Q: What does PBEsol+D3 give for AlSI (P2_1/m, #11) (remark: doubtful: it relaxed to a cell whose proportions differ from the given one's by over 8%)?
A: The cell volume V (6 atoms) is 165.6 Å³.

Task: estimate the r²SCAN result for Sc3GaO6 (R-3, #148).
Answer: cell volume V (hexagonal axes) 349.0 Å³ and number of formula units Z 3

Q: What does MACE-MPA-0 (machine-learned potential) give for Pt2Pd3Fe4 (Imm2, #44)?
A: The cell volume V (18 atoms) is 256.5 Å³ and the volume per atom is 14.25 Å³.

Task: estimate the r2SCAN+D3(BJ)-ATM result for Zn2V2C (R-3m, #166).
Answer: cell volume V (hexagonal axes, Z = 3) 183.4 Å³